r2SCAN with HSE06 band edges gives Sr2Bi2O7 (space group Imma) a p-type Fermi-level pinning energy relative to the valence band maximum of 1.43 eV and an E_C − E_F at the n-type dopability limit of -1.45 eV.
r²SCAN predicts that Y2ScGa (space group P4/mmm) has an intensity reflection coefficient at 450 nm of 52 %, an intensity reflection coefficient at 550 nm of 50 %, an intensity reflection coefficient at 633 nm of 49 % and an intensity reflection coefficient at 650 nm of 49 %.
r²SCAN predicts that GdThAu2 (space group Pmn21) has an absolute value of the nuclear quadrupole coupling constant of thorium of 1557 MHz and a max. NQR freq. (Th) of 466 MHz.
HSE predicts that Mg3HgZnS5 (space group R3m) (in the unit cell of Cd3HgZnS5) has a computed energy band gap of 2.1 eV.
TM gives TiCu2Al (space group Fm-3m) (biaxially strained by +2.4% in the (111) plane) a DOS near E_F (about ±0.2 eV) of 0.439 states/eV per atom and a mean Fermi velocity ⟨v_F⟩ of 4.851 10⁵ m/s.
r²SCAN predicts that La3Sc5O12 (space group Ia-3d) has an ε(0) of 17.
r²SCAN predicts that LiNbIrTl (space group F-43m) (remark: without LO-TO splitting) has a highest Γ-point phonon frequency of 379 1/cm.
r²SCAN gives NiCu3 (space group P6_3/mmc) a d_NN(Cu–Cu) of 2.49 Å and a d_NN(Ni–Cu) of 2.50 Å.
r²SCAN gives LaSb3O9 (space group Cmcm) a Fröhlich polaron constant α of conduction electrons of 1.90, a polaronic binding energy of a conduction electron of 108 meV, an effective mass of the electron polaron of 0.53 m_e and an effective longitudinal optical phonon frequency of 55 meV.
r2SCAN+rVV10 with HSE06 band edges predicts that fcc aluminum(100) on top of tetragonal Ba4Sb2O(001) (remark: this method failed a lab check: a barrier's change between two metals on one substrate) has an n-SBH of 0.635 eV and a p-SBH of 0.321 eV.
HSEsol+SOC gives ZrPtS3Te (space group P3m1) a computed energy band gap of 0.5 eV.
r2SCAN+rVV10 with HSE06 band edges predicts that I41/amd Mo2N(001) on Fm-3m LiI(100) (remark: this method failed a lab check: a barrier's change between two metals on one substrate) has an n-SBH of 1.97 eV and a p-SBH of 3.00 eV.
r²SCAN gives ZrPd14In (space group P4/mmm) an interband part of Im ε(ω) at a photon energy of 3 eV of 13 and an interband part of Im ε(ω) at a photon energy of 5 eV of 5.9.
r2SCAN+U predicts that SrCo2GeO6 (space group P6_3/m) has a magnetic moment of 0.0 Bohr magnetons per atom.
r²SCAN predicts that CdInGaSe2Te2 (space group C2) has an a of 8.574 Å, a b lattice parameter of 11.46 Å and a lattice parameter c of 6.158 Å.
r²SCAN predicts that ZrPt2Au (space group I-4m2) has a zirconium 4d density of states at the Fermi energy per eV per zirconium atom of 0.42, a platinum 5d density of states at the Fermi energy per eV per platinum atom of 0.12 and a gold 5d density of states at the Fermi energy per eV per gold atom of 0.038.